Calculated properties

Ta2Ni9Ag (No. 123)
functional: r²SCAN
shortest Ta–Ni bond length: 2.49 angstrom
nearest-neighbour Ni–Ni distance: 2.54 angstrom
shortest Ni–Ag bond length: 2.57 angstrom